DFT results

Within PET-MAD-S 1.6 (machine-learned potential), trigonal tin lead silicide (SnPb9Si6) (P3m1) is found to have a cell volume V of 518.0 Å³ and a number of atoms in the cell of 16. Within LDA, trigonal mercury zinc telluride (HgZnTe2) (P3m1) is found to have a unit cell volume (4 atoms) of 123.2 Å³ and a volume per atom of 30.80 Å³.